BaSrPtSi [R3m] | r2SCAN+rVV10 | absorption of a small sphere in water (400 to 700 nm): 41 μm²/μm³ | absorption of a small sphere in water (700 to 1350 nm): 7.5 μm²/μm³